Calculated properties

Q: What does r2SCAN give for PrCdGa in P-62m?
A: The EFG Vzz (Cd) is -3.61 ×10²¹ V/m² and the asymmetry parameter η of the Cd EFG tensor is 0.71.

Task: estimate the r2SCAN result for InPO4·2H2O in P2_1/c.
Answer: EFG Vzz (In) -2.66 ×10²¹ V/m², asymmetry parameter η of the In EFG tensor 0.66, magnitude of the In quadrupole coupling constant 49.7 MHz, maximum indium nuclear quadrupole resonance (NQR) frequency 7.99 MHz, EFG Vzz (P) -0.189 ×10²¹ V/m² and asymmetry parameter η of the P EFG tensor 0.89

Q: What does r2SCAN give for CaLaMgAg in P4mm?
A: The EFG Vzz (Ca) is 0.16 ×10²¹ V/m², the asymmetry parameter η of the Ca EFG tensor is 0.00, the magnitude of the Ca quadrupole coupling constant is 0.162 MHz, the maximum calcium nuclear quadrupole resonance (NQR) frequency is 0.035 MHz, the EFG Vzz (La) is -0.14 ×10²¹ V/m² and the asymmetry parameter η of the La EFG tensor is 0.00.

Task: estimate the r2SCAN result for Y2PdIn in P4/mmm.
Answer: EFG Vzz (Y) 0.17 ×10²¹ V/m², asymmetry parameter η of the Y EFG tensor 0.00, EFG Vzz (Pd) 1.53 ×10²¹ V/m², asymmetry parameter η of the Pd EFG tensor 0.00, magnitude of the Pd quadrupole coupling constant 24.4 MHz and maximum palladium nuclear quadrupole resonance (NQR) frequency 7.32 MHz

Q: What does r²SCAN+rVV10 give for Ca2ZnBi2 in P21/c?
A: The EFG Vzz (Zn) is 5.41 ×10²¹ V/m², the asymmetry parameter η of the Zn EFG tensor is 0.43, the magnitude of the Zn quadrupole coupling constant is 16.0 MHz and the maximum zinc nuclear quadrupole resonance (NQR) frequency is 4.63 MHz.

Task: estimate the r2SCAN result for Ca3Ag9Ga2 in Immm.
Answer: EFG Vzz (Ga) -4.71 ×10²¹ V/m², asymmetry parameter η of the Ga EFG tensor 0.91, magnitude of the Ga quadrupole coupling constant 19.5 MHz and maximum gallium nuclear quadrupole resonance (NQR) frequency 11.0 MHz

Task: estimate the r²SCAN+rVV10 result for scheelite-type NH4ReO4 in I41/a.
Answer: EFG Vzz (O) 3.08 ×10²¹ V/m², asymmetry parameter η of the O EFG tensor 0.18, magnitude of the O quadrupole coupling constant 1.91 MHz and maximum oxygen nuclear quadrupole resonance (NQR) frequency 0.568 MHz

Q: What does r2SCAN give for La2MgRuO6 in R-3?
A: The EFG Vzz (La) is 9.01 ×10²¹ V/m², the asymmetry parameter η of the La EFG tensor is 0.00, the magnitude of the La quadrupole coupling constant is 44.9 MHz, the maximum lanthanum nuclear quadrupole resonance (NQR) frequency is 9.62 MHz, the EFG Vzz (Mg) is 0.45 ×10²¹ V/m² and the asymmetry parameter η of the Mg EFG tensor is 0.00.

Q: What does r²SCAN+rVV10 give for Fr2KTaPo4 in I-42m?
A: The EFG Vzz (Fr) is -20.5 ×10²¹ V/m², the asymmetry parameter η of the Fr EFG tensor is 0.65, the EFG Vzz (K) is -2.10 ×10²¹ V/m², the asymmetry parameter η of the K EFG tensor is 0.00, the magnitude of the K quadrupole coupling constant is 3.06 MHz and the maximum potassium nuclear quadrupole resonance (NQR) frequency is 1.53 MHz.

Q: What does r²SCAN+U give for BaFeSi4O10 in P4/nmm?
A: The EFG Vzz (Si) is -3.25 ×10²¹ V/m² and the asymmetry parameter η of the Si EFG tensor is 0.13.

Task: estimate the r2SCAN result for Fe2Rh in Cmcm.
Answer: EFG Vzz (Rh) 0.46 ×10²¹ V/m² and asymmetry parameter η of the Rh EFG tensor 0.34

Q: What does r2SCAN give for AgCrS2 in R3m?
A: The EFG Vzz (Ag) is -11.3 ×10²¹ V/m², the asymmetry parameter η of the Ag EFG tensor is 0.00, the EFG Vzz (Cr) is 1.05 ×10²¹ V/m², the asymmetry parameter η of the Cr EFG tensor is 0.00, the magnitude of the Cr quadrupole coupling constant is 3.83 MHz and the maximum chromium nuclear quadrupole resonance (NQR) frequency is 1.91 MHz.